Simulation summary

compound  space group  method  remark  result
Ca2Pb3Sn3  P-4m2  PET-OMat-S (machine-learned potential)  -  cell volume V (8 atoms) 230.7 Å³
ditantalum boride  R3m  MACE-MPA-0 (machine-learned potential)  doubtful: it relaxed to a cell whose proportions differ from the given one's by over 8%  cell volume V (hexagonal axes, Z = 6) 255.6 Å³; volume per atom 14.20 Å³